crystal  space group  method  m.p. calculated with a potential corrected by density functional theory [K]  heat of fusion by a potential corrected by DFT [kJ/mol]  solid-to-liquid volume change predicted by a DFT-corrected ML potential [%]
Cd₃ZnSe₄  P-43m  PET-MAD corrected by r2SCAN+rVV10, by thermodynamic integration  1168  113.6  -3.2